Computed values

Compound  Space group  Case  Method  Result
Pb2SnZnTe4  C2/m  -  SevenNet-l3i5 (machine-learned potential)  E_f -0.3 eV/atom
Mg4P6N12Se  I-43m  at 300 K  DFT (r2SCAN)  isotope-pure lattice thermal conductivity (LTC) 32 W/(m·K); isochoric volumetric heat capacity 1.94 MJ/(m³ K); heat-capacity-weighted phonon–phonon linewidth in per cent of frequency 0.57; cubic anharmonic force as a percentage of the harmonic force at classical thermal displacements 12